formula & space group & functional & result \\
\hline
Mg8Hg23BPS31 & Cm & HSEsol & cell volume V (128 atoms) 3040 Å³ \\
Gd2MnN3 & Immm & r²SCAN & cell volume V (12 atoms) 159.5 Å³ \\
trigonal Ag$_{3}$O & #162 & HSE & cell volume V 124.3 Å³; number of atoms in the cell 8; volume per atom 15.54 Å³ \\
Sm16Zn7AlSb32 & I-42m & r²SCAN+rVV10 & cell volume V 3000 Å³; number of formula units Z 2 \\
petedunnite (CaZnSi2O6) & C2/c & PET-OMat-S (machine-learned potential) & cell volume V (40 atoms) 463.6 Å³ \\
FeW7Se15S & Cm & r²SCAN+rVV10 & cell volume V (48 atoms) 985.4 Å³ \\
chalcopyrite CuGaS$_{2}$ & - & r²SCAN & cell volume V 297.4 Å³; number of atoms in the cell 16 \\
hexagonal RaO & #194 & HISS & cell volume V 89.08 Å³; number of formula units Z 2; volume per atom 22.27 Å³ \\